Calculated properties

r²SCAN predicts that the yttrium lead carbide Y3PbC [No. 221] has an unscreened plasma frequency ωp from the r²SCAN functional of 3.21 eV, a 300 K resistivity of 8-nm-wide square nanowires calculated with the r²SCAN functional of 64.5 micro-ohm cm, an electrical resistivity due to phonon scattering at 77 K, calculated with Ziman's formula and the r2SCAN functional of 5.17 micro-ohm cm, a r2SCAN relative temperature coefficient of the electron-phonon resistivity, d(ln ρ)/dT, at 300 K of 0.38 % per K, a r2SCAN Drude scattering time τ at 300 K of 14.2 fs and a r2SCAN electrical resistivity anisotropy ratio (max/min) of 1.

r²SCAN gives NiAs-type PtBi [P63/mmc] an unscreened plasma frequency ωp from the r²SCAN functional of 7.21 eV, a 300 K resistivity of 8-nm-wide square nanowires calculated with the r²SCAN functional of 22.0 micro-ohm cm, an electrical resistivity due to phonon scattering at 77 K, calculated with Ziman's formula and the r2SCAN functional of 2.60 micro-ohm cm, a r2SCAN relative temperature coefficient of the electron-phonon resistivity, d(ln ρ)/dT, at 300 K of 0.34 % per K, a r2SCAN Drude scattering time τ at 300 K of 8.1 fs and a r2SCAN electrical resistivity anisotropy ratio (max/min) of 1.48.

r²SCAN predicts that Nb2InC MAX phase has an unscreened plasma frequency ωp from the r²SCAN functional of 4.24 eV, a 300 K resistivity of 8-nm-wide square nanowires calculated with the r²SCAN functional of 32.9 micro-ohm cm, an electrical resistivity due to phonon scattering at 77 K, calculated with Ziman's formula and the r2SCAN functional of 2.84 micro-ohm cm, a temperature coefficient of resistivity (TCR) due to electron-phonon scattering at 300 K of 0.40 % per K, a r2SCAN Drude scattering time τ at 300 K of 11.3 fs and a r2SCAN electrical resistivity anisotropy ratio (max/min) of 2.06.

r²SCAN predicts that the sodium calcium nitride NaCa2N [No. 164] has an unscreened plasma frequency ωp from the r²SCAN functional of 3.67 eV, a 300 K resistivity of 8-nm-wide square nanowires calculated with the r²SCAN functional of 17.4 micro-ohm cm, an electrical resistivity due to phonon scattering at 77 K, calculated with Ziman's formula and the r2SCAN functional of 1.01 micro-ohm cm, a r2SCAN relative temperature coefficient of the electron-phonon resistivity, d(ln ρ)/dT, at 300 K of 0.381 % per K, a r2SCAN Drude scattering time τ at 300 K of 50.8 fs and a resistivity anisotropy ρ_max/ρ_min of 80.85.